When CsPbBi intermetallic (space group Pnma, No. 62) is calculated with r²SCAN, the total spin moment per formula unit is 0.00 μB.
We ran r2SCAN+rVV10 on CsCl-type ThTe and found that its total magnetic moment is 0.00 μB/formula unit.
When manganese rhenium oxide (MnRe₂O₈) (space group P3̄m1, No. 164) is calculated with CAM-B3LYP (remark: not the ground state), the net moment is 5.00 μB per formula unit.
When PbFCl-type CaBrF is calculated with GGA-PBE, the total magnetic moment per formula unit is 0.00 μB.
We ran r2SCAN+rVV10 on thallium aluminum tungsten oxide (TlAlW₂O₈) (space group P3̄m1, No. 164) and found that its magnetic moment is 0.00 μB per formula unit.
When CsIn2SnGe3Te2 (space group Amm2) is calculated with GGA-PBEsol, the total spin moment is 0.00 μB/formula unit.
We ran r2SCAN+U on BaMnSbO₆ (space group P312, No. 149) and found that its net magnetic moment per formula unit is 2.00 μB.
When Ba₃ZnGa intermetallic (space group Cmcm, No. 63) is calculated with r2SCAN+rVV10, the total magnetic moment is 0.00 μB/formula unit.
When cesium cobalt manganese oxide (CsCoMn₂O₆) (space group P6₃/mcm, No. 193) is calculated with r2SCAN+U (remark: the magnetic order is undecided), the total magnetic moment per formula unit is 6.0 μB.
When manganese molybdenum fluoride (Mn₂MoF₇) (space group C2, No. 5) is calculated with r²SCAN, the magnetic moment is 0.00 μB/formula unit.
When CrNi2PtN (space group P4/mmm) is calculated with r²SCAN (remark: another spin order may be lower), the net magnetic moment is 3.87 μB/formula unit.
We ran r2SCAN+rVV10 on barium gold antimonide (BaAuSb) (space group P6₃/mmc, No. 194) and found that its magnetic moment is 0.00 μB/formula unit.
We ran HSEsol on CoAgCu intermetallic (space group C2/m, No. 12) (remark: doubtful: the cells may be in different spin or electronic states, so their differences needn't come from the stated change; another spin order may be lower) and found that its total magnetic moment is 2.05 μB per formula unit.
We ran r²SCAN on LiRu2Sb (space group Fm-3m) and found that its total spin moment is 0.00 μB/formula unit.
When trippkeite (CuAs₂O₄) is calculated with revPBE+D3, the magnetic moment is 1.00 μB/formula unit.
When Rb2FeCl6 (space group Fm-3m) is calculated with r2SCAN+U, the net magnetic moment is 4.00 μB/formula unit.
We ran r²SCAN on Cs₂Ge₂O₅ (space group Cc, No. 9) and found that its total spin moment per formula unit is 0.00 μB.
We ran HSE06 on SrCuMnSe3 (space group Cmcm) and found that its net moment per formula unit is 4.00 μB.
When LiSrBrCl₂ (space group P6₃/mmc, No. 194) is calculated with r²SCAN, the magnetic moment is 0.00 μB/formula unit.
We ran GGA-PBE on titanium tantalum oxide (TiTaO₄) (space group P4̄m2, No. 115) (remark: another spin order may be lower) and found that its total magnetic moment is 0.92 μB/formula unit.
When barium cobalt fluoride (BaCo₂F₆) (space group P3̄1m, No. 162) is calculated with HSE06, the magnetic moment is 6.00 μB/formula unit.
We ran r²SCAN on CoIr₃ intermetallic (space group I4/mmm, No. 139) and found that its magnetic moment is 2.63 μB/formula unit.
We ran r2SCAN+rVV10 on sodium indium telluride (NaInTe₂) (space group I4/mcm, No. 140) and found that its net magnetic moment per formula unit is 0.00 μB.
When ZrCu2Zn (space group Fm-3m) is calculated with r²SCAN, the total magnetic moment is 0.00 μB/formula unit.
We ran r²SCAN on Sc₅As₄Se (space group R3m, No. 160) and found that its magnetic moment is 0.00 μB/formula unit.
We ran r2SCAN+rVV10 on hafnium sulfide (Hf₂S₅) (space group C2/m, No. 12) and found that its total spin moment is 0.00 μB/formula unit.
We ran BEEF-vdW on strontium ruthenium cobalt oxide (SrRuCoO₆) (space group P3̄1m, No. 162) (remark: another spin order may be lower) and found that its total magnetic moment is 1.79 μB/formula unit.
We ran r2SCAN+rVV10 on NbICl₃ (space group Immm, No. 71) and found that its total spin moment is 0.00 μB/formula unit.
When SrMnPt intermetallic (space group Imma, No. 74) is calculated with GGA-PBEsol (remark: not the ground state), the total spin moment is 3.71 μB/formula unit.
We ran r²SCAN on copper molybdenum oxide (Cu₅MoO₄) (space group P2₁/c, No. 14) and found that its total spin moment is 0.00 μB per formula unit.
We ran AM05 on Sc₂Al intermetallic (space group P6₃/mmc, No. 194) and found that its magnetic moment per formula unit is 0.00 μB.
When BaSi₂Se₅ (space group Fd3̄m, No. 227) is calculated with r2SCAN+rVV10, the total spin moment is 0.00 μB/formula unit.